DFT results

HgCs$_2$Te (Fm$\bar{3}$m) was studied in DSH, where its calculated smallest valence-to-conduction band gap at the same k-point equals 3.056 eV.